Calculated properties

compound  symmetry  case  method  remark  result
NiPdGaF6  C2/c  at 600 K  r²SCAN+U  -  heat-carrier mean free path (median) 5.8 nm; median v_g of heat-carrying phonons 1.8 km s⁻¹; median lifetime of heat-carrying phonons 3.3 ps
V7Mo  I4/mmm  -  HISS  -  calculated E_g 0.00 eV
BaYAgSe3  Cmcm  -  r²SCANh  -  ΔE_f -1.86 eV per atom
Ag2MnGeTe4  I-42m  -  r²SCAN+rVV10 shifted to the HSE06 gap  -  long-wavelength index of refraction 3.23; ε_∞ 10.4; refractive index n (λ = 589 nm) 3.00; optical birefringence (λ → ∞) 0.134; optical anisotropy Δn (589 nm) 0.168; E_onset (direct absorption, α = 1/μm) 0.79 eV
HgCd3Se2Te2  Amm2  -  PET-MAD-S 1.6 (machine-learned potential)  without LO-TO splitting  highest phonon wavenumber at q = 0 (without LO–TO splitting) 164 1/cm
rutile-type nickelous fluoride  -  (101) face, terminated by F over Ni  r²SCAN+U  -  energy of filled surface states above the top of the valence band 0.17 eV; depth of empty surface states below the conduction band minimum 0.25 eV; scalar surface stress ½ Tr f (positive if tensile) 1.0 N/m
EuPt4B  P6/mmm  -  DFT-r2SCAN  -  volume dependence of the magnetic moment, ∂ln m/∂ln V 0.04
La3Pd13B2  P6/mmm  -  DFT-r2SCAN  metallic, and in good metals electrons carry most of the heat  bulk/shear modulus ratio 2.69; longitudinal acoustic velocity 4.62 km s⁻¹; sound velocity v_T (shear mode) 2.31 km s⁻¹; mean acoustic wave velocity 2.59 km s⁻¹; Debye characteristic temperature 298 K; theoretical minimum κ_L 0.77 W m⁻¹ K⁻¹
amorphous HfSiO4–Tl3Hf interface  -  -  r²SCAN with HSE06 band edges  a learned potential made the glass; doubtful  φ_Bp 4.834 eV
HfW2Si6  C222  -  DFT-PBEsol  doubtful: the average over energy may be far from the value at the Fermi level itself, and can even change the other way  DOS near E_F (about ±0.2 eV) 0.271 states/eV per atom
Bi2Ge3Te6  R-3m  holes  r²SCAN+SOC  The undoped crystal's own electrons and holes change the coefficient by 10 μV/K or more up to 10¹⁸ per cm³ at 300 K, up to 10²⁰ at 600 K and up to 10²⁰ at 900 K, and the second set's often at heavier doping and lower temperature too. Those values hang on the gap, and on giving electrons and holes the same relaxation time. r2SCAN usually makes a gap too narrow. HSE06 gives these bands a gap of 0.19 eV  Seebeck coefficient S at T = 300 K and doping concentration 1e+18 cm⁻³ 260 uV/K; Seebeck coefficient S at T = 300 K and doping concentration 1e+19 cm⁻³ 299 uV/K; Seebeck coefficient S at T = 300 K and doping concentration 1e+20 cm⁻³ 171 uV/K
BiSiF7  P21  -  r²SCAN shifted to the HSE06 gap+SOC  -  long-wavelength index of refraction 1.57; ε_∞ 2.48; refractive index n (λ = 589 nm) 1.59; optical birefringence (λ → ∞) 0.020; optical anisotropy Δn (589 nm) 0.021; Abbe number 47